Calculated properties

We ran r2SCAN with spin–orbit coupling on conduction electrons in trechmannite (AgAsS2) and found that its highest power factor over relaxation time (300 K) is 17 ×10¹⁰ W/(m K² s), its highest power factor over relaxation time (600 K) is 21 ×10¹⁰ W/(m K² s) and its highest power factor over relaxation time (900 K) is 20 ×10¹⁰ W/(m K² s).
When As3 Cu1 (I-42d, tetragonal) is calculated with r2SCAN+rVV10, the density is 5.60 g/cm³, the cohesive energy is 3.28 eV/atom and the states at Fermi level is 0.066 per eV per atom.
We ran r2SCAN shifted to the HSE06 gap on Cr3 Ga1 Mn2 S8 (R-3m, rhombohedral) and found that its calculated onset above band gap is 0.46 eV, its onset of direct absorption at 10 per μm is 2.80 eV, its direct absorption at 589 nm is 0.59 per μm and its efficiency of an ideal solar cell 0.5 μm thick by direct absorption is 18.9 %.
We ran DFT (r2SCAN) on Nd4 O4 Se3 (Amm2, orthorhombic) (calculated at 600 K) and found that its median speed (heat carriers along the best direction) is 1.6 km/s and its median lifetime (heat carriers along the best direction) is 3.7 ps.
When Co1 O8 P2 Sr1 (R-3, rhombohedral) is calculated with hybrid DFT (HSE06), the sizes of the largest moments within atomic spheres (Co) is 0.97 μB.
When Cu1 Ir2 Mg8 Mn1 (P422, tetragonal) is calculated with vdW-DF-cx (remark: not the ground state), the calculated band gap is 0.00 eV.
We ran hybrid DFT (HSE06) on strontium incorporated on the zirconium site (SrZr) in a-O0.6667Zr0.3333 (site-to-site average) (remark: this method failed its lab check; a learned potential made the glass; the carrier often lies away from the defect) and found that its transition level above valence band (-1/-2) is 1.30 eV and its transition level below conduction band (-1/-2) is 3.91 eV.
When eta-carbide W3Ni3C is calculated with DFT (r2SCAN), the formation energy is -0.01 eV per atom.
We ran r2SCAN with spin–orbit coupling on conduction electrons in Cu1 Ga1 S1 Se1 (I212121, orthorhombic) and found that its highest power factor over relaxation time (with a coefficient of at least 100 microvolt per K, 900 K) is 6.8 ×10¹⁰ W/(m K² s).
When I6 Ta1 V1 (P-31m, trigonal) is calculated with r2SCAN+U+rVV10 shifted to the HSE06 gap, the calculated onset above band gap is 0.04 eV, the onset of direct absorption at 10 per μm is 2.61 eV, the direct absorption at 589 nm is 0.86 per μm and the efficiency of an ideal solar cell 0.5 μm thick by direct absorption is 18.1 %.
We ran r2SCAN+rVV10 on Cl6 Cs2 Na1 Pu1 (I4/m, tetragonal) and found that its net magnetic moment is 0.50 μB per atom.
When conduction electrons in Br2 Hg3 Te2 (I213, cubic) is calculated with r2SCAN with spin–orbit coupling, the Seebeck coefficient at 600 K (doping 1e+18 per cm³) is -594 μV/K, the Seebeck coefficient at 600 K (doping 1e+19 per cm³) is -396 μV/K, the Seebeck coefficient at 600 K (doping 1e+20 per cm³) is -207 μV/K and the Seebeck coefficient at 600 K (doping 1e+21 per cm³) is -70 μV/K.
When monolayer W0.5Mo0.5Te2 stacked on monolayer In2Se3-oct is calculated with r2SCAN+rVV10 (remark: unreliable, as it has next to no gap), the binding energy is 15.71 meV/Å², the spacing is 3.629 Å and the interface dipole is -0.322 eV.
When Ba2 Ni1 Rh1 Zn6 (R-3m, rhombohedral) is calculated with DFT (r2SCAN) (remark: metallic, and in good metals electrons carry most of the heat), the bulk over shear modulus is 2.54, the longitudinal sound speed is 3.72 km/s, the transverse sound speed is 1.89 km/s, the mean sound speed is 2.12 km/s, the Debye temperature is 228 K and the minimum lattice thermal conductivity is 0.54 W/(m K).
When C4 Nb1 Ta2 W1 (Cmmm, orthorhombic) is calculated with DFT (r2SCAN), the volume is 10.9 Å³ per atom.
When FeAlO3 (R3c) is calculated with r2SCAN+U, the gain of a spin spiral over the lowest collinear order is 0.0 meV per magnetic atom, the share of a twist's cost that competing couplings take away is 5 %, the angle from collinear of the spiral's nearest spins that turn is 0.00 ° and the twist of the spin spiral is 0 ° per nm.
When ordered BaTe0.75S0.25 (Pmmm, orthorhombic) is calculated with r2SCAN+rVV10, the hole mass (along a) is 0.51 m_e, the hole mass (along b) is 0.85 m_e and the hole mass (along c) is 1.1 m_e.
When Ge2 Ni2 Pd1 V1 (P4mm, tetragonal) (at p = 10 GPa) is calculated with DFT (r2SCAN), the lowest optical phonon at the zone centre (negative if imaginary) is 106.6 cm⁻¹.
When orthorhombic AlInN2(100) [wurtzite (11-20)] with a tetragonal Ba2OTe(001) overlayer is calculated with r2SCAN+rVV10, the work of separation is 0.63 J/m², the shortest distance across is 2.80 Å and the interface dipole is -1.13 eV.
When In1 Sr12 Zn6 (Im-3, cubic) is calculated with DFT (r2SCAN), the electrons per atom (filled shells, Zn 3d) is 10, the band centre from the Fermi level (filled shells, Zn 3d) is -7.33 eV, the electrons per atom (filled shells, In 5s) is 1.7, the band centre from the Fermi level (filled shells, In 5s) is -4.65 eV, the electrons per atom (filled shells, In 5p) is 3.9 and the band centre from the Fermi level (filled shells, In 5p) is -0.63 eV.
We ran r2SCAN+U on Cd1 K3 O9 Pu2 (Cm, monoclinic) and found that its net magnetic moment is 0.07 μB per atom.
We ran r2SCAN+rVV10 on Sr5MnS6 (C2/m) and found that its vibrational free energy (50 K) is 29 meV/atom, its vibrational free energy (100 K) is 25 meV/atom, its vibrational free energy (200 K) is 5 meV/atom, its vibrational free energy (298 K) is -26 meV/atom, its vibrational free energy (600 K) is -164 meV/atom and its vibrational free energy (1000 K) is -407 meV/atom.
We ran r2SCAN with spin–orbit coupling on Fe9 Hf1 Nb2 (R-3m, rhombohedral) and found that its orbital moments (spins along c, Nb) is -0.017 μB.
We ran hybrid DFT (HSE06) on C8H10CuN8O6 (P-1, triclinic) and found that its calculated least direct gap is 3.29 eV.